First-principles data

## NiZnGe [F-43m, #216]
DFT-r2SCAN results
a* − b*: 5